Computed values

| crystal | symmetry | method | E_f [eV/atom] |
|---|---|---|---|
| Sr8Sb5At | I-4 | r2SCAN+rVV10 | -1.35 |